Computed values

AsBaFZn (P4/nmm) | r2SCAN + SOC (remark: The undoped crystal's own electrons and holes change the coefficient by 10 μV/K or more up to 10¹⁸ per cm³ at 600 K and up to 10¹⁹ at 900 K, and the second set's often at heavier doping and lower temperature too. Those values, of which some even have their sign reversed, hang on the gap, and on giving electrons and holes the same relaxation time. r2SCAN usually makes a gap too narrow. HSE06 gives these bands a gap of 0.91 eV) | undoped carriers of each sign (300 K) 1e+15 per cm³ | undoped carriers of each sign (600 K) 3.5e+17 per cm³ | undoped carriers of each sign (900 K) 3.2e+18 per cm³
Co2O24P6Ti3W (R3) | r2SCAN+U | volume 12.3 Å³/atom
O6Ti2W (P-42_1m) | r2SCAN+U | energy of formation -2.85 eV/atom
PPd8Sc2 (Immm) | DFT-r2SCAN | mean interband ε2 from 800 to 2500 nm 28
B2NP (R3m), +4.5% biaxial strain in the (10-10) plane | DFT-r2SCAN | volume 9.5 Å³/atom
film of WS2 (0001) on InBr (010) | r2SCAN+rVV10 | work of separation 0.303 J/m² | shortest distance across 3.31 Å | interface dipole 0.154 eV
CLa2MgSb (P4/mmm) | DFT-r2SCAN | states at the Fermi level per eV per atom of its element (La 5d) 0.57 | states at the Fermi level per eV per atom of its element (La 4f) 0.10 | states at the Fermi level per eV per atom of its element (C 2p) 0.18 | states at the Fermi level per eV per atom of its element (Sb 5s) 0.011 | states at the Fermi level per eV per atom of its element (Sb 5p) 0.071
Au4Ga4Y3 (Immm) | DFT-r2SCAN | energy of formation -0.77 eV/atom
cubic CuI (100)/ZnTe (100), coincidence cell 2 | r2SCAN+rVV10 with HSE06 band edges | valence offset (film less substrate) 0.311 eV | conduction offset (film less substrate) 0.832 eV
IOF3 (P212121) | r2SCAN+rVV10 | energy above hull 6 meV/atom | cohesive energy 2.72 eV/atom | density 4.48 g/cm³ | formation energy with spin-orbit coupling -1.315 eV/atom
CeCl3F (C2/m) | r2SCAN+rVV10 | electron density of states mass 33 m_e | effective density of conduction states at 300 K 4.7e+21 per cm³ | distance to the next conduction band 0.01 eV | hole mass 2.2 m_e | hole density of states mass 2.7 m_e | effective density of valence states at 300 K 1.1e+20 per cm³
In2NaPaSe4 (P2/m) | r2SCAN+rVV10 | field gradient Vzz (Na) -0.26 ×10²¹ V/m² | field gradient's asymmetry (Na) 0.40 | quadrupole coupling size (Na) 0.651 MHz | highest NQR line (Na) 0.334 MHz
GeSb2Se4 (R-3m), p-type conduction | r2SCAN + SOC (remark: The undoped crystal's own electrons and holes change the coefficient by 10 μV/K or more up to 10¹⁹ per cm³ at 600 K and up to 10¹⁹ at 900 K, and the second set's often at heavier doping and lower temperature too. Those values hang on the gap, and on giving electrons and holes the same relaxation time. r2SCAN usually makes a gap too narrow. HSE06 gives these bands a gap of 0.30 eV) | highest power factor over relaxation time (300 K) 18 ×10¹⁰ W/(m K² s) | highest power factor over relaxation time (600 K) 49 ×10¹⁰ W/(m K² s)
film of YZn (110) on cubic BN (110) | r2SCAN+rVV10 (remark: this method failed a lab check: work of separation) | work of separation 1.54 J/m²
ordered MgS0.25Se0.75 (Pm-3m), P = 6 GPa | DFT-HSE06 | calculated smallest direct gap 2.950 eV
Au6ZnGa2 (C2/m) | DFT-r2SCAN | states at the Fermi level 0.26 per eV per atom